r2SCAN meta-GGA predicts that ThMg (Pm-3m) has a unit-cell volume of 57.14 Å³ and a number of atoms in the cell of 2.
r2SCAN meta-GGA gives Ti5ZnSb2 (I4/mcm) a unit-cell volume (32 atoms) of 562.2 Å³.
DFT (PBEsol) predicts that MgPt2Ga (P63/mmc) has a unit-cell volume (8 atoms) of 131.5 Å³.
r2SCAN+rVV10 predicts that SrThF6 (I41/a) has a unit-cell volume (32 atoms) of 506.2 Å³.
optB86b-vdW gives Ir4N (Pm-3m) a unit-cell volume (Z = 1) of 66.93 Å³.
BEEF-vdW predicts that CoVAl (I4mm) has a unit-cell volume of 75.27 Å³ and a number of atoms in the cell of 6.
MACE-MPA-0 (machine-learned potential) predicts that NbVGa6 (C2/m) has a unit-cell volume (Z = 2) of 244.7 Å³ and a volume per atom of 15.29 Å³.
r2SCAN meta-GGA predicts that SnGeC (P-3m1) has a unit-cell volume of 108.3 Å³, a number of atoms in the cell of 6 and a volume per atom of 18.05 Å³.
DFT (PBE) gives Co2Ag2AlBi (P3m1) a unit-cell volume of 111.2 Å³ and a number of atoms in the cell of 6.
MACE-MPA-0 (machine-learned potential) gives RhCo3Si4 (R3) a unit-cell volume (hexagonal axes) of 274.7 Å³ and a number of formula units Z of 3.
r2SCANh gives SrZn13S14 (P3) a unit-cell volume of 573.4 Å³ and a number of atoms in the cell of 28.
rVV10 predicts that InGaSe3 (Cmc21) has a unit-cell volume (Z = 4) of 536.0 Å³.
HSE06 hybrid DFT predicts that eta-AuSn4 (Ccce) has a unit-cell volume (Z = 4) of 507.3 Å³.
r2SCAN meta-GGA gives ScHfTi2N4 (P3m1) a unit-cell volume (24 atoms) of 251.0 Å³.
r2SCAN+rVV10 predicts that HfNbTe4 (P-3m1) has a unit-cell volume of 345.4 Å³, a number of formula units Z of 2 and a volume per atom of 28.78 Å³.
DFT (PBEsol) gives CoGe (Pnma) a unit-cell volume of 101.4 Å³ and a number of atoms in the cell of 8.
r2SCAN meta-GGA gives spinel CdAl2S4 a unit-cell volume (56 atoms) of 1093 Å³.
r2SCAN+rVV10 gives Cs2SnSe3 (C2/m) a unit-cell volume of 943.0 Å³, a number of formula units Z of 4 and a volume per atom of 39.29 Å³.
SevenNet-l3i5 (machine-learned potential) gives Cd4Pb2Se3STe2 (C2) a unit-cell volume of 833.9 Å³ and a number of formula units Z of 2.
DFT (PBEsol) predicts that Re3MoO12 (Pmmm) has a unit-cell volume of 214.6 Å³, a number of atoms in the cell of 16 and a volume per atom of 13.41 Å³.
HISS gives Rb4SnGe3Sb2Bi2 (Cm) a unit-cell volume of 863.6 Å³ and a number of formula units Z of 2.
r2SCAN meta-GGA gives defect chalcopyrite MnGa2S4 a unit-cell volume of 306.5 Å³, a number of atoms in the cell of 14 and a volume per atom of 21.89 Å³.
DFT (PBEsol) predicts that CoSn (P6/mmm) has a unit-cell volume (6 atoms) of 98.34 Å³ and a volume per atom of 16.39 Å³.
rVV10 gives ThSe2Cl2 (C2/m) a unit-cell volume (20 atoms) of 592.1 Å³.